Calculated properties

MACE-MPA-0 (machine-learned potential) predicts that In2PAs (space group R-3m) has a VRH shear modulus G of 30.36 GPa, a Hill Young's modulus EH of 79.64 GPa, a C11 of 110.0 GPa, a C12 of 48.73 GPa, a C13 of 54.09 GPa and a C33 of 100.3 GPa.

MACE-MPA-0 (machine-learned potential) predicts that Ni3Sc2S2 (space group R-3m) has a VRH shear modulus G of 43.16 GPa, a Hill Young's modulus EH of 111.0 GPa, a C11 of 158.2 GPa, a C12 of 57.27 GPa, a C13 of 58.79 GPa and a C33 of 120.4 GPa.

PET-MAD-S 1.6 (machine-learned potential) predicts that SnSiC2 (space group P3m1) has a VRH shear modulus G of 121.6 GPa, a Hill Young's modulus EH of 295.8 GPa, a C11 of 344.5 GPa, a C12 of 100.0 GPa, a C13 of 62.35 GPa and a C33 of 427.8 GPa.

GGA-PBEsol predicts that LaCuSb2 (space group P4/nmm) has a VRH shear modulus G of 34.96 GPa, a Hill Young's modulus EH of 90.64 GPa, a C11 of 128.8 GPa, a C12 of 48.36 GPa, a C13 of 60.46 GPa and a C33 of 82.49 GPa.

PET-OMAD-S (machine-learned potential) predicts that Cd3HgS4 (space group P-43m) has a VRH shear modulus G of 16.47 GPa, a Hill Young's modulus EH of 45.26 GPa, a Γ-point frequency of the computational cell's topmost phonon branch of 278.0 cm-1, an excess enthalpy over a mechanical mixture of F-43m HgS and F-43m CdS of 2.110 meV/atom, a Poisson's ratio νH in the Hill approximation of 0.374 and a longitudinal sound speed in the polycrystalline material of 3.833 km s⁻¹.

GGA-PBEsol gives zinc blende aluminum arsenide a VRH shear modulus G of 39.70 GPa, a Hill Young's modulus EH of 100.6 GPa, a C11 of 107.8 GPa, a C12 of 54.17 GPa and a C44 of 51.67 GPa. When AlAs (F-43m) is measured, the shear modulus is 44 GPa, the Young's modulus is 116 GPa, the C11 is 120.5 GPa (cubic, 298 K), the C12 is 57.2 GPa (zinc blende, 300 K) and the C44 is 59.9 GPa (zinc blende, 77 K).

GGA-PBEsol predicts that GaAl3N4 (space group I-42m) ((100)-plane biaxial strain: -3%) has a VRH shear modulus G of 111.6 GPa, a Hill Young's modulus EH of 286.8 GPa, a ΔE vs. the undeformed cell of 17.77 meV/atom, an avg. in-plane stress (+ = tension) of -9.187 GPa and a Poisson's ratio νH in the Hill approximation of 0.285.

PET-OMAD-S (machine-learned potential) gives rock salt niobium monocarbide (space group Fm-3m) (under 2.5 GPa pressure) a VRH shear modulus G of 138.1 GPa, a Hill Young's modulus EH of 355.0 GPa, a C11 of 560.5 GPa, a C12 of 133.6 GPa, a C44 of 102.4 GPa and a Poisson's ratio νH in the Hill approximation of 0.285. Experimentally, NbC (Fm-3m) at ambient pressure has a Young's modulus of 580 GPa and a Poisson's ratio of 0.229. Experimentally, NbC (cubic, Fm-3m) at ambient pressure has a shear modulus of 200 GPa (293 K). Experimentally, NbC (rock salt, Fm-3m) at ambient pressure has a C11 of 620 GPa (single crystal), a C12 of 200 GPa (single crystal) and a C44 of 150 GPa (single crystal).